Within DFT (PBEsol), Mo10B4AsP (I422) is found to have a cell volume of 396.5 Å³ and a number of atoms in the cell of 32.
Within DFT (r2SCAN), Cs2H5Ir (P4/mmm) is found to have a conventional cell volume of 160.5 Å³ and a number of formula units Z of 1.